Simulation summary

According to r2SCAN meta-GGA, MgCo2Ga (space group #123) has a net moment of 0.00 μB/formula unit. At the r2SCAN meta-GGA level, Ti7W8 (space group P42/mnm) shows a total magnetic moment of 0.00 μB/formula unit. At the PBE+U level, RbKCrF6 (space group #186) (remark: another spin order may be lower) shows a net moment of 2.00 μB/formula unit. At the HSEsol level, Mn2IrRh2PtAl2 (space group P-4m2) (remark: another spin order may be lower) shows a total magnetic moment of 9.38 μB/formula unit. At the HSE06 hybrid DFT level, MnAu2Ag6 (space group #12) (remark: another spin order may be lower) shows a magnetic moment of 4.61 μB per formula unit. According to DFT (PBEsol), Ce3FeSn (space group #221) (remark: another spin order may be lower) has a net magnetic moment of 1.12 μB/formula unit. According to r2SCAN meta-GGA, Fe5Ge (space group #65) has a total magnetic moment per formula unit of 13.03 μB. According to r2SCANh, titanite-type CaAlSiO4F has a total spin moment of 0.00 μB per formula unit.